formula & symmetry & theory & formation energy per atom [eV/atom] \\
\hline
Cd$_{3}$SeTe$_{2}$ & P$\bar{3}$m1 & BLYP & -0.36 \\